According to DFT (r2SCAN), delta-Ni₅Ga₃ (010) (terminated by Ga over 2 Ni and, on the other side, terminated by Ni₃Ga over Ga) has a mean surface excess energy per unit area of 1.88 J m-2 and a mean direction-averaged surface stress (tensile positive) of 2.7 N/m.
At the r2SCAN+rVV10 level, K2GeF6 [P63mc] shows a total magnetic moment per atom of 0.00 μ_B/atom.
According to r2SCAN+rVV10 with HSE06 band edges, P63/mmc Lu(10-10) on P213 ZrOS(100) (remark: this method failed a lab check: a barrier's change between two metals on one substrate) has an n-type barrier height of 0.46 eV and a p-type barrier height of 3.02 eV.
According to DFT (r2SCAN), Sc3AuN [Imma] has an imaginary part of the interband dielectric function at 0.5 eV of 21, an imaginary part of the interband dielectric function at 0.75 eV of 15, an imaginary part of the interband dielectric function at 1 eV of 16, an imaginary part of the interband dielectric function at 1.25 eV of 15, an imaginary part of the interband dielectric function at 1.5 eV of 13 and an imaginary part of the interband dielectric function at 2 eV of 11.
According to DFT (r2SCAN), ZrRuCu [Cmcm] has an incompressibility of 170 GPa.
At the DFT (r2SCAN) level, Sc3HfRu4 [R-3m] shows an ε1 at 633 nm of 8.7 and an ε″(633 nm) of 11.
At the hybrid DFT (HSE06) level, S_Ge-S_Ge in diamond-cubic Ge shows a pair binding energy ((S_Ge–S_Ge)²⁺ formed from S_Ge⁺ + S_Ge⁺, isolated defects minus complex) of 2.10 eV.
According to DFT (r2SCAN), trigonal SrCuMgF₆ [P-31c] has an electron effective mass mn* (density of states) of 16 m_0, an effective density of states in the conduction band at room temperature of 1.6e+21 cm⁻³, an energy offset of the next same-spin conduction band of 0.00 eV, an energy distance to the bottom of the conduction band of opposite spin of 3.31 eV, an effective mass of a hole (m*h) of 43 m_0 and an effective hole mass for density of states calculations of 12 m_0.
At the rVV10 level, a sheet of MnSbTe [P3m1] (1 layer) shows a cleavage energy of 0.71 J m-2.
According to r2SCAN+U, pyrochlore Y₂V₂O₇ has an average vanadium spin moment with its induced spin polarisation included of 1 μ_B.
At the r2SCAN with HSE06's shift level, a-Ge₃₉S₃₈Sb₂₃ (remark: a learned potential made the glass; this method failed a lab check: Tauc gap, between like materials) shows a calculated Tauc bandgap Eg of 0.682 eV.
At the PBEsol+SOC level, neutral V_Cu in tetragonal Nb₂CuSn [P4/mmm] (simulation box of 32 atoms) shows a density of states within about 0.4 eV of the Fermi energy of 0.561 states/eV per atom.
At the r2SCAN+rVV10 with HSE06 band edges level, trigonal BaZnO₂ (0001) on cubic MgAl₂O₄ (111) shows a hole barrier from BaZnO₂ into MgAl₂O₄ of 1.02 eV and an electron barrier from MgAl₂O₄ into BaZnO₂ of -2.27 eV.
According to DFT (r2SCAN), antiperovskite Mn₃PdN has a N_3d(EF) of Mn in states/(eV·Mn atom) of 0.43, a N_4d(EF) of Pd in states/(eV·Pd atom) of 0.15 and a N_2p(EF) of N in states/(eV·N atom) of 0.058.
According to r2SCAN+rVV10, monoclinic Ba₃SnP₃ [P2₁/c] (T = 600 K) has a phonon thermal conductivity along the a axis of 0.43 W/m·K, a κph ∥ b of 0.43 W/m·K and a lattice thermal conductivity along the c axis of 0.52 W/m·K.
According to DFT (r2SCAN), monoclinic K₃AgF₆ [P2₁/c] has an atomic volume of 17.4 Å³ per atom.